Simulation summary

Task: estimate the r²SCAN result for Au2BaSi2 in Fddd, #70.
Answer: orbital-resolved DOS at EF for Ba 5d (eV⁻¹ per Ba atom) 0.41, orbital-resolved DOS at EF for Au 5d (eV⁻¹ per Au atom) 0.064 and orbital-resolved DOS at EF for Si 3p (eV⁻¹ per Si atom) 0.28